According to r²SCAN+U, NiMn3O8 (space group R-3m) has an average Bader volume of Ni of 6.7 Å3, an average Bader volume of Mn of 6.8 Å3 and an average Bader volume of O of 12.7 Å3. At the DFT (r2SCAN) level, NdCdGa (space group No. 189) shows an average Bader volume of Nd of 22.1 Å3, an average Bader volume of Cd of 23.9 Å3 and an average Bader volume of Ga of 24.8 Å3. According to DFT (r2SCAN), TaPd3Au4 (space group No. 12) has an average Bader volume of Ta of 13.2 Å3, an average Bader volume of Pd of 15.6 Å3 and an average Bader volume of Au of 17.6 Å3. According to DFT (r2SCAN), Yb2O2(SO4) (space group C2/c) has an average Bader volume of Yb of 12.3 Å3, an average Bader volume of S of 3.2 Å3 and an average Bader volume of O of 12.4 Å3. At the DFT (r2SCAN) level, Y4BSeS2 (space group No. 119) shows an average Bader volume of Y of 15.5 Å3, an average Bader volume of B of 26.9 Å3, an average Bader volume of Se of 29.3 Å3 and an average Bader volume of S of 27.5 Å3. According to DFT (r2SCAN), CaCd2IrO6 (space group P21/c) has an average Bader volume of Ca of 11.2 Å3, an average Bader volume of Cd of 14.7 Å3, an average Bader volume of Ir of 10.4 Å3 and an average Bader volume of O of 12.5 Å3. At the DFT (r2SCAN) level, Ti4GeSi (space group P4/mcc) shows an average Bader volume of Ti of 13.4 Å3, an average Bader volume of Ge of 20.7 Å3 and an average Bader volume of Si of 20.4 Å3. According to DFT (r2SCAN), Ca5Mo2N7 (space group P-1) has an average Bader volume of Ca of 13.0 Å3, an average Bader volume of Mo of 12.6 Å3 and an average Bader volume of N of 18.4 Å3. At the DFT (r2SCAN) level, PbZn(SO4)2 (space group No. 148) shows an average Bader volume of Pb of 20.6 Å3, an average Bader volume of Zn of 8.7 Å3, an average Bader volume of S of 3.4 Å3 and an average Bader volume of O of 13.4 Å3. At the DFT (r2SCAN) level, Y2Ga2Al (space group No. 127) shows an average Bader volume of Y of 16.9 Å3, an average Bader volume of Ga of 26.5 Å3 and an average Bader volume of Al of 21.8 Å3. According to DFT (r2SCAN), ZnNb6Te8 (space group No. 147) has an average Bader volume of Zn of 28.1 Å3, an average Bader volume of Nb of 16.1 Å3 and an average Bader volume of Te of 30.4 Å3. At the r²SCAN+rVV10 level, Cs5LiSb2 (space group P63/mmc) shows an average Bader volume of Cs of 45.7 Å3, an average Bader volume of Li of 5.0 Å3 and an average Bader volume of Sb of 76.2 Å3.